compound & space group & functional & result \\
\hline
Ba$_2$NiF$_6$ & P$\bar{3}$m1 & SCAN+rVV10 & unit cell volume (9 atoms) 126.0 Å³ \\
Cd$_3$HgZnS$_5$ & R3m & HSE06 & unit cell volume (hexagonal axes) 733.6 Å³; number of formula units Z 3 \\
Ti2W3CN4 & P3m1 & PBEsol & cell volume (10 atoms) 98.99 Å³ \\
CaNiSn & I41md & r2SCAN & conventional cell volume 280.8 Å³; number of atoms in the cell 12; volume per atom 23.40 Å³ \\
RuPdNiSi6 & P3m1 & MACE-MPA-0 (machine-learned potential) & conventional cell volume 135.4 Å³; number of atoms in the cell 9; volume per atom 15.04 Å³ \\
chalcopyrite AgInSe2 & I-42d & revPBE & unit-cell volume 478.4 Å³; number of atoms in the cell 16; volume per atom 29.90 Å³ \\
NaMn2FeO6 & C2/m & PBE0 & volume of the unit cell 245.6 Å³; number of atoms in the cell 20 \\
Ta$_2$NbMoCN$_3$ & P3m1 & r2SCAN & cell volume V 85.76 Å³; number of formula units Z 1 \\
L10 FeNi & - & r2SCAN & cell volume V 22.32 Å³; number of atoms in the cell 2 \\
TiNbO4 & I41md & r2SCAN+U & unit cell volume 273.6 Å³; number of formula units Z 4 \\
Mn$_2$Ga & Pnma & r2SCAN & unit cell volume (12 atoms) 172.8 Å³ \\
YAuCl$_6$ & C2 & r2SCAN+D4 & unit-cell volume 466.2 Å³; number of formula units Z 2; volume per atom 29.14 Å³ \\
Y$_2$IrO$_6$ & P2$_1$2$_1$2$_1$ & r2SCAN & unit cell volume (36 atoms) 470.9 Å³ \\
CoCr(BO$_3$)$_2$ & R$\bar{3}$ & r2SCAN+U & unit cell volume (hexagonal axes) 249.0 Å³; number of formula units Z 3 \\
Mg$_2$Pd & I4/mmm & BEEF-vdW & unit cell volume 110.4 Å³; number of atoms in the cell 6 \\
Ti$_2$PdSi$_3$ & C222 & PET-OMat-S (machine-learned potential) & cell volume V 352.0 Å³; number of atoms in the cell 24 \\
Cu$_3$In$_2$Sn$_3$ & R$\bar{3}$m & WC & cell volume V (hexagonal axes) 491.9 Å³; number of formula units Z 3 \\
Co$_3$NiSi$_4$ & R3 & MACE-MPA-0 (machine-learned potential) & cell volume (hexagonal axes) 259.5 Å³; number of formula units Z 3 \\
La$_2$ScNb & Pmm2 & PET-OMat-S (machine-learned potential) & conventional cell volume (Z = 1) 108.6 Å³; volume per atom 27.14 Å³ \\
Ti$_2$As & Pnma & r2SCAN & unit cell volume (Z = 4) 191.2 Å³ \\
LuVO4 & P2/c & SevenNet-l3i5 (machine-learned potential) & cell volume 134.5 Å³; number of atoms in the cell 12 \\
Ti4Nb2Mo & P-1 & PBEsol & volume of the unit cell (7 atoms) 115.8 Å³ \\
ordered CuIn$_{0.5}$Al$_{0.5}$S$_2$ & P$\bar{3}$m1 & MACE-MPA-0 (machine-learned potential) & unit cell volume (8 atoms) 167.7 Å³ \\
Ta$_3$WNi$_4$B$_4$ & Pmn2$_1$ & r2SCAN & volume of the unit cell (Z = 2) 256.1 Å³; volume per atom 10.67 Å³ \\
calcium metagermanate wollastonite & P$\bar{1}$ & HSE06 & unit cell volume 437.4 Å³; number of atoms in the cell 30; volume per atom 14.58 Å³ \\
Ti$_2$MoGe$_6$ & C222 & SevenNet-l3i5 (machine-learned potential) & unit cell volume 287.7 Å³; number of atoms in the cell 18 \\
ZnBeS$_2$ & Pmn2$_1$ & r2SCAN & cell volume 134.8 Å³; number of atoms in the cell 8; volume per atom 16.85 Å³ \\
Na2PdSe2 & Cmc21 & PBEsol & volume of the conventional unit cell 443.8 Å³; number of atoms in the cell 20 \\
La$_2$Ni$_4$PtAs$_3$ & P$\bar{4}$m2 & r2SCAN & conventional cell volume (10 atoms) 170.9 Å³; volume per atom 17.09 Å³ \\
TiSiC2 & R3m & PBEsol & unit cell volume (hexagonal axes, Z = 3) 147.6 Å³ \\
C3H7N5O6 & P-1 & r2SCAN+rVV10 & unit cell volume (42 atoms) 376.3 Å³ \\
manganese dioxide & I4/m & r2SCAN & conventional cell volume (Z = 8) 267.4 Å³; volume per atom 11.14 Å³ \\